Calculated properties

r²SCAN gives cubic Rb2SiF6 (Fm-3m) a unit cell volume of 593.4 Å³ and a number of atoms in the cell of 36.